Computed values

KNaPt4Se3S3 [Cm] by PET-OMAD-S+D3(BJ) (machine-learned potential) -> unit cell volume 500.5 Å³, number of formula units Z 2